Calculated properties

With r2SCAN+U, we obtain for LiVO2 [P-1] a magnetic moment of 0.00 μB/formula unit.
Calculations on Mo3Cr [Cmmm, no. 65] with r2SCAN yield a magnetic moment of 0.00 μB/formula unit.
With optB86b-vdW, we obtain for InSbSe4 [P2/m, no. 10] a magnetic moment of 0.00 μB/formula unit.
Calculations on LaPdGe [I4_1md, no. 109] with r2SCAN yield a magnetic moment of 0.00 μB/formula unit.
Calculations on Ag2CdGeTe4 [I-4, no. 82] with HSE06 yield a magnetic moment of 0.00 μB/formula unit.
With PBE, we obtain for TcN [P4_2/mmc, no. 131] a magnetic moment of 0.00 μB/formula unit.
Calculations on Ti3Ge2 [P4/mbm, no. 127] with PBEsol yield a magnetic moment of 0.00 μB/formula unit.
Calculations on Cs3Be2F8 [R-3m, no. 166] with r2SCAN yield a magnetic moment of 1.00 μB/formula unit.
Calculations on CaSnGeO5 [P-1, no. 2] with HSE06 yield a magnetic moment of 0.00 μB/formula unit.
With r2SCAN, we obtain for InReO4 [I4_1md, no. 109] a magnetic moment of 0.00 μB/formula unit.
Calculations on Y7RuBr12 [R-3, no. 148] with r2SCAN+rVV10 yield a magnetic moment of 1.0 μB/formula unit.
Calculations on Sr3Nb2As4 [Pmc2_1, no. 26] with r2SCAN yield a magnetic moment of 0.00 μB/formula unit.